First-principles data

[PET-OMat, by classical dynamics] trigonal NaCaErF6 in P3, no. 143, element: Na, temperature: 600, vacancies: 2 (remark: an upper limit): log10 of Na's tracer diffusion coefficient (or its upper limit) at 600 K with 2% of its sites empty, in dynamics under a universal potential = -5.47 cm²/s, log10 of Na's ionic conductivity (or its upper limit) at 600 K with 2% of its sites empty, in dynamics under a universal potential = -0.52 S/cm